DFT results

formula  space group  theory  calculated band gap E_g [eV]
Ni₂Ru₃  R3̄m  r2SCAN meta-GGA  0.00
Ba₂ZnSnS₅  Cmc2₁  HSE06 hybrid DFT  1.48
Li₃CeY₂S₆  C2/m  HSE06 hybrid DFT  2.69
Ra3UO6  P21/c  r2SCAN meta-GGA  2.34